C<sub>11</sub>H<sub>13</sub>NO (space group P2<sub>1</sub>, #4) was studied in r²SCAN, where its r2SCAN band gap before spin-orbit correction equals 3.45 eV.
AgSO3F (space group C2/m) was studied in r²SCAN, where its r2SCAN band gap before spin-orbit correction equals 3.22 eV.
Within r²SCAN, tripotassium arsenide (space group P6<sub>3</sub>/mmc, #194) is found to have a r2SCAN band gap before spin-orbit correction of 0.55 eV.
Within r²SCAN, hexagonal rubidium trifluorozincate is found to have a r2SCAN band gap before spin-orbit correction of 5.04 eV.